Calculated properties

Within r²SCAN+rVV10, Cd4TeSe3 (R3m) is found to have a cell volume (hexagonal axes) of 716.9 Å³ and a number of atoms in the cell of 24.

Au3MgZr2 (P4/mmm) was studied in DFT-r2SCAN, where its cell volume (6 atoms) equals 114.1 Å³ and its volume per atom equals 19.01 Å³.

TiWCo6 (P-6m2) was studied in DFT-PBEsol, where its unit-cell volume (8 atoms) equals 88.46 Å³.

C14N2H6SeS (P1) was studied in r²SCAN+D3(BJ), where its cell volume V equals 272.6 Å³, its number of formula units Z equals 1 and its volume per atom equals 11.36 Å³.